First-principles data

Compound, Space group, Theory, Result
PdAs2O6, Pmna, HSE06 hybrid DFT, ε_∞ 3.23; refractive index (RI) 1.80; n_max − n_min 0.247; optical reflectivity at photon energies below E_g 0.081; α_e 13.7 Å³ per formula unit
MgZn3S4, I-42m, r2SCAN meta-GGA, ε_∞ 4.95; ionic contribution to the dielectric constant 2.99; refractive index (RI) 2.23; n_max − n_min 0.001; optical reflectivity at photon energies below E_g 0.144; α_e 22.1 Å³ per formula unit
CuS2O7, P-1, HSE06 hybrid DFT, ε_∞ 2.47; refractive index (RI) 1.57; n_max − n_min 0.086; optical reflectivity at photon energies below E_g 0.050; α_e 10.7 Å³ per formula unit
ZnCr2TiO6, R3, r2SCAN+U and HSE06, ε_∞ 5.05; ionic contribution to the dielectric constant 10.4; refractive index (RI) 2.25; n_max − n_min 0.061; optical reflectivity at photon energies below E_g 0.147; α_e 13.7 Å³ per formula unit
ScP3O9, Cc, HSE06 hybrid DFT, ε_∞ 2.53; refractive index (RI) 1.59; n_max − n_min 0.021; optical reflectivity at photon energies below E_g 0.052; α_e 13.9 Å³ per formula unit
SrCo3(CO3)4, R3, HSE06 hybrid DFT, ε_∞ 3.01; refractive index (RI) 1.74; n_max − n_min 0.195; optical reflectivity at photon energies below E_g 0.072; α_e 20.4 Å³ per formula unit
C4H6DyFO6, C2/m, HSE06 hybrid DFT, ε_∞ 2.52; refractive index (RI) 1.59; n_max − n_min 0.169; optical reflectivity at photon energies below E_g 0.051; α_e 13.5 Å³ per formula unit
Zr2FePtSb2, I-42d, r2SCAN meta-GGA, ε_∞ 17.8; ionic contribution to the dielectric constant 10.4; refractive index (RI) 4.22; n_max − n_min 0.032; optical reflectivity at photon energies below E_g 0.380; α_e 24.5 Å³ per formula unit
MnAlSi, Pnma, r2SCAN meta-GGA, ε_∞ 19.3; ionic contribution to the dielectric constant 25.0; refractive index (RI) 4.39; n_max − n_min 0.202; optical reflectivity at photon energies below E_g 0.396; α_e 7.29 Å³ per formula unit
Cs2NaYCl6, Fm-3m, HSE06 hybrid DFT, ε_∞ 2.66; refractive index (RI) 1.63; n_max − n_min 0.000; optical reflectivity at photon energies below E_g 0.057; α_e 25.6 Å³ per formula unit
Ba2BiCuO6, I4/mmm, HSE06 hybrid DFT, ε_∞ 7.95; refractive index (RI) 2.82; n_max − n_min 0.395; optical reflectivity at photon energies below E_g 0.227; α_e 23.7 Å³ per formula unit
double perovskite Ba2MgMoO6, -, r2SCAN+U, ε_∞ 4.49; lowest zone-centre optical mode frequency 122 cm-1; highest zone-centre phonon wavenumber with the longitudinal-optical (LO) correction 781 cm-1
CaAu2(SO4)4, C2/m, r2SCAN meta-GGA, ε_∞ 3.13; ionic contribution to the dielectric constant 3.25; refractive index (RI) 1.77; n_max − n_min 0.445; optical reflectivity at photon energies below E_g 0.077; α_e 32.7 Å³ per formula unit
BaV3(BO3)4, P1, PBEsol+U, ε_∞ 8.12; ionic contribution to the dielectric constant 9.24; refractive index (RI) 2.85; n_max − n_min 0.767; optical reflectivity at photon energies below E_g 0.231; α_e 35.0 Å³ per formula unit
(O2)BiF6, P-1, HSE06 hybrid DFT, ε_∞ 2.72; refractive index (RI) 1.65; n_max − n_min 0.301; optical reflectivity at photon energies below E_g 0.060; α_e 10.5 Å³ per formula unit
MgPdF6, R-3, HSE06 hybrid DFT, ε_∞ 2.62; refractive index (RI) 1.62; n_max − n_min 0.018; optical reflectivity at photon energies below E_g 0.056; α_e 8.04 Å³ per formula unit